DFT results

| formula | theory | conduction-band offset (Al₀.₃₇₅Ga₀.₆₂₅As₀.₃₇₅Sb₀.₆₂₅ minus AlAs₀.₅Sb₀.₅) [eV] | valence-band offset (AlAs₀.₅Sb₀.₅ minus Al₀.₃₇₅Ga₀.₆₂₅As₀.₃₇₅Sb₀.₆₂₅) [eV] | calculated band gap Eg of AlAs₀.₅Sb₀.₅ [eV] | calculated band gap Eg of Al₀.₃₇₅Ga₀.₆₂₅As₀.₃₇₅Sb₀.₆₂₅ [eV] |
|---|---|---|---|---|---|
| junction between AlAs₀.₅Sb₀.₅ and Al₀.₃₇₅Ga₀.₆₂₅As₀.₃₇₅Sb₀.₆₂₅ grown on InAs₀.₄₃₇₅P₀.₅₆₂₅(001) | HSE06 + SOC | -0.043 | -0.376 | 1.497 | 1.079 |